ZnIn2SiO6 (R3) by MACE-MPA-0 (machine-learned potential) => cell volume V (hexagonal axes) 332.1 Å³, number of formula units Z 3
tetragonal SnCd2Hg2Se5 (I-4m2, No. 119) by PET-OMat-S (machine-learned potential) => unit-cell volume 640.2 Å³, number of formula units Z 2, volume per atom 32.01 Å³
orthorhombic Be3B2C (Pnma, No. 62) by DFT-r2SCAN => unit cell volume 161.8 Å³, number of formula units Z 4, volume per atom 6.740 Å³
tetragonal Sc2ZnGa9 (P4/mmm, No. 123) by DFT-r2SCAN => cell volume V (12 atoms) 203.4 Å³
orthorhombic LiSr3Tl (Pmmn, No. 59) by r2SCAN+rVV10 => unit-cell volume (Z = 2) 393.0 Å³
rhombohedral ZnHfO3 (R3c, No. 161) by DFT-HSE06 => unit cell volume (hexagonal axes) 347.7 Å³, number of formula units Z 6
rhombohedral CdHgS2 (R3m, No. 160) by DFT-r2SCAN => unit cell volume (hexagonal axes) 309.7 Å³, number of atoms in the cell 12, volume per atom 25.80 Å³
monoclinic Na3CeTh2Te6 (C2/m, No. 12) by r2SCAN+rVV10 => unit cell volume 778.6 Å³, number of formula units Z 2